formula  symmetry  method  calculated energy gap [eV]
Tl3HgBr5  I4/mcm, #140  r²SCAN+rVV10  2.01